First-principles data

| formula | symmetry | theory | result |
|---|---|---|---|
| LaGaAl3 | I4mm | PBEsol | volume of the conventional unit cell (Z = 2) 202.4 Å³; volume per atom 20.24 Å³ |
| CaYAu2Ga4 | Amm2, No. 38 | PBEsol | volume of the conventional unit cell 300.6 Å³; number of formula units Z 2 |
| Sr3Sc2O7 | I4/mmm, No. 139 | MACE-MPA-0 (machine-learned potential) | volume of the conventional unit cell 356.0 Å³; number of atoms in the cell 24 |
| LiAg3Te2 | P21, No. 4 | PBE | volume of the conventional unit cell 277.6 Å³; number of atoms in the cell 12 |
| In3P2As | Imm2 | r²SCAN | volume of the conventional unit cell 319.4 Å³; number of formula units Z 2; volume per atom 26.62 Å³ |
| CsK2Bi | P63mc, No. 186 | r2SCAN+rVV10 | volume of the conventional unit cell 386.2 Å³; number of atoms in the cell 8; volume per atom 48.28 Å³ |
| LiAgIn2Se4 | I-4 | r²SCAN | volume of the conventional unit cell (16 atoms) 435.3 Å³ |
| RbLiAg2Cl4 | I222 | r2SCAN+rVV10 | volume of the conventional unit cell 389.6 Å³; number of atoms in the cell 16 |
| Ba2AlRuO6 | R-3m, No. 166 | r²SCAN | volume of the conventional unit cell (hexagonal axes, 60 atoms) 783.0 Å³ |
| HgZn3S4 | P3m1, No. 156 | PET-OMat-S (machine-learned potential) | volume of the conventional unit cell (8 atoms) 174.0 Å³ |
| Nb2CN | Pmmn, No. 59 | PBEsol | volume of the conventional unit cell 86.25 Å³; number of atoms in the cell 8 |
| AlSi3C3N | Pm | r²SCAN | volume of the conventional unit cell (Z = 1) 82.80 Å³ |